DFT results

Compound	Symmetry	Theory	Result
BaCdI4	I4_1/amd	r2SCAN+rVV10	barium 5p occupation number per atom 6.0; occupied Ba 5p band centre relative to the VBM -12.20 eV; cadmium 4d occupation number per atom 10; occupied Cd 4d band centre relative to the VBM -7.50 eV; iodine 5p occupation number per atom 5.7; occupied I 5p band centre relative to the VBM -0.99 eV
La2PuN4	Pbam	r2SCAN	lanthanum 5d occupation number per atom 1.5; occupied La 5d band centre relative to the VBM -2.54 eV; lanthanum 4f occupation number per atom 0.2; occupied La 4f band centre relative to the VBM -1.97 eV; plutonium 6d occupation number per atom 1.8; occupied Pu 6d band centre relative to the VBM -2.97 eV